- hexagonal CsLiZrF6 (cesium lithium zirconium fluoride) (P6322, #182): DFT (r2SCAN) unit cell volume (Z = 2) 335.0 Å³
- tetragonal intermetallic Sc2Pd2Sn (P4/mbm, #127): HSEsol+SOC unit cell volume 184.1 Å³, number of atoms in the cell 10
- GaAl3Sb4 (I212121): DFT (LDA) cell volume 913.9 Å³, number of atoms in the cell 32
- SrNi2Ge (P63/mmc): DFT-PBEsol cell volume (8 atoms) 149.1 Å³
- ScInS2 (R-3m): B1WC unit cell volume (hexagonal axes) 260.8 Å³, number of formula units Z 3, volume per atom 21.73 Å³
- monoclinic CoVO4 (cobalt vanadium oxide) (P2/c, #13): r2SCAN+U cell volume V (12 atoms) 108.2 Å³
- rhombohedral In4PBiSb2 (R3m, #160): hybrid DFT (HSE06) unit cell volume (hexagonal axes, Z = 3) 800.9 Å³
- monoclinic TiCoSi (titanium cobalt silicide) (C2/m, #12): MACE-MPA-0 (machine-learned potential) cell volume (12 atoms) 171.5 Å³
- tetragonal intermetallic ZnSc4Zr (P4/mmm, #123): rMS-RPBEl unit-cell volume 138.6 Å³, number of formula units Z 1
- orthorhombic aluminum tantalate (Cmc21, #36): DFT (r2SCAN) cell volume (24 atoms) 284.7 Å³
- tetragonal intermetallic Th4CdCu (I422, #97): DFT (r2SCAN) cell volume V (12 atoms) 331.3 Å³
- monoclinic Ag2HgGeSSe3 (Cm, #8): DFT (r2SCAN) unit-cell volume 409.1 Å³, number of formula units Z 2